Calculated properties

* HfSTe (P-6m2, #187): rev-vdW-DF2 unit cell volume (6 atoms) 151.9 Å³
* HgNiYSi2 (I-4m2, #119): DFT (r2SCAN) unit cell volume (Z = 2) 172.7 Å³
* cubic AlP: revPBE+D3(BJ) unit cell volume (Z = 4) 159.0 Å³
* Mo2W3Nb4 (P-3m1, #164): MACE-MPA-0 (machine-learned potential) unit cell volume (9 atoms) 151.8 Å³
* CoW5 (Cmmm, #65): DFT (r2SCAN) unit cell volume 182.8 Å³, number of formula units Z 2
* ReMo5CuCa17O36 (P1, #1): DFT (r2SCAN) unit cell volume (60 atoms) 827.4 Å³, volume per atom 13.79 Å³
* L12 CuAu3: DFT-LDA unit cell volume (4 atoms) 62.14 Å³
* HfW (Pm-3m): MACE-MPA-0 (machine-learned potential) unit cell volume (2 atoms) 37.94 Å³, volume per atom 18.97 Å³
* B2O3 (Cc, #9): DFT (r2SCAN) unit cell volume 141.6 Å³, number of formula units Z 4, volume per atom 7.080 Å³
* Ga4PAs3 (Cm, #8): rSCAN unit cell volume 353.8 Å³, number of formula units Z 2, volume per atom 22.11 Å³
* HgMg3O4 (C2/m, #12): DFT-LDA unit cell volume 166.4 Å³, number of formula units Z 2, volume per atom 10.40 Å³
* Co11O16 (C2/m, #12): r2SCAN+U unit cell volume (54 atoms) 520.0 Å³